tetragonal Cd2Au4Ca in #139 / PBEsol+SOC / plasma energy ħω_p 5.2 eV / RMS Fermi speed 0.81 ×10⁶ m/s / logarithmic average phonon frequency ω_log 8.3 meV / ħω̄_2 11 meV / λ⟨ω²⟩ 33 meV² / phonon energy at which the cumulative electron-phonon coupling λ(ω) reaches half its total 7.7 meV